InCdBr$_{2}$F (P2$_{1}$/m) by r²SCAN+rVV10 shifted to the HSE06 gap → refractive index at long wavelengths 2.03, electronic permittivity 4.12, refractive index at 589 nm 2.12, birefringence at long wavelengths 0.104, birefringence at 589 nm 0.141, Abbe number 15
Cs2CrH5 (P4/mmm) by r²SCAN+SOC → orbital moments (spins along a, Cr) -0.024 μB